Calculated properties

formula & symmetry & system & theory & remark & result \\
\hline
TlNdSe2 & #166 & - & r2SCAN + SOC & - & undoped Seebeck coefficient at 900 K 290 μV K⁻¹ \\
Y6Al2C & #225 & - & r2SCAN & - & per-atom electron population of the occupied Y(4d) states 2.0; centre of gravity of the occupied Y 4d states with respect to the Fermi energy -1.75 eV; per-atom electron population of the occupied Al(3p) states 2.6; centre of gravity of the occupied Al 3p states with respect to the Fermi energy -1.61 eV; per-atom electron population of the occupied C(2p) states 3.3; centre of gravity of the occupied C 2p states with respect to the Fermi energy -2.87 eV \\
SrMg11Al & C2/m & - & r2SCAN & - & average Bader charge of Sr 1.26 e; average Bader charge of Al -4.68 e \\
GaAl2P3 & #9 & ε_[100] = +2%, uniaxial & LDA & - & volume per atom 20 A^3/atom \\
MgY2CrB & P4/mmm & - & HSE06 & - & transverse elastic wave velocity in the polycrystal 3.046 km s⁻¹; Debye temperature (elastic) 356.1 K \\
Ru on AlSb(110) & - & - & r2SCAN with HSE06 band edges & this method failed a lab check: a barrier's change between two contacts on one III–V crystal; this method failed a lab check: a barrier's change between two nitrides or other such compounds on Si or Ge & Schottky barrier to the conduction band 0.629 eV; Schottky barrier to the valence band 0.942 eV \\
Sc2W2C3 & C2/m & - & r2SCAN & - & real part ε1 of the complex permittivity for 633 nm light 1.3; imaginary part of the relative permittivity at 633 nm 15 \\
Fe3Si & Pm-3n & (110) surface & r2SCAN & - & surface energy 2.3 J/m2 \\